| formula | space group | functional | result |
|---|---|---|---|
| Mo2CrNbN4 | P-3m1 | PBEsol | unit cell volume 76.48 Å³; number of formula units Z 1 |
| Ga3AlN4 | Cm | PBEsol | unit cell volume 178.5 Å³; number of formula units Z 2 |
| Ba4AsBr5 | Immm | r2SCAN+rVV10 | unit cell volume (20 atoms) 791.7 Å³ |
| UPd4Sn | F-43m | optB88-vdW | unit cell volume (Z = 4) 440.4 Å³ |
| LaIrNi | Imma | PBEsol | unit cell volume 205.5 Å³; number of atoms in the cell 12 |
| Ca2CoSi2O7 | P-42_1m | HSE06 | unit cell volume (24 atoms) 309.1 Å³ |
| ordered Ga0.5Al0.5As | F-43m | MACE-MPA-0 (machine-learned potential) | unit cell volume 1505 Å³; number of atoms in the cell 64 |
| RbAgTa2O6 | R3 | r²SCAN | unit cell volume (hexagonal axes, Z = 3) 498.3 Å³ |